First-principles data

- c-boron phosphide, r2SCAN-optimized structure: G0W0@HSE06 computed electronic band gap 2.32 eV [experiment: band gap 2.0 eV (298 K)]
- Sr6SnO8 in Fm-3m: r2SCAN shifted to the HSE06 gap direct absorption edge (α = 10 μm⁻¹) 5.64 eV, direct-transition absorption coefficient α(589 nm) 0.00 per μm, ideal solar cell efficiency for a 0.5 μm thick absorber with direct absorption only 0.0 %
- RbLiSe in P4/nmm: r2SCAN+rVV10 average electron effective mass 0.29 m_0
- K2ZrSi3O9 in P63/m, Ba on K's site, in the growth that favours it most: r2SCAN with HSE06 band edges (remark: further charges may be stable) formation energy (charge +1, Fermi level at VBM) -4.31 eV, formation energy (charge -1, Fermi level at VBM) 8.44 eV
- cubic TiIr3(100) grown on cubic CaS(100): r2SCAN+rVV10 (remark: this method failed a lab check: work of separation) work per unit area to separate the interface into two free surfaces 1.79 J m⁻²
- SrCu2Ga2 in I4/mmm: r2SCAN reflectance (λ = 450 nm) 67 %, reflectance (λ = 550 nm) 78 %, reflectance (λ = 633 nm) 79 %, reflectance (λ = 650 nm) 79 %
- CuNiRhO4 in Imma: HSE06 computed electronic band gap 0.00 eV
- CsPbFe2Br8 in Cm: r2SCAN+U+rVV10 shifted to the HSE06 gap computed onset–gap separation (E_onset − E_gap) 0.06 eV, direct absorption edge (α = 10 μm⁻¹) 3.18 eV, direct-transition absorption coefficient α(589 nm) 0.39 per μm, ideal solar cell efficiency for a 0.5 μm thick absorber with direct absorption only 15.3 %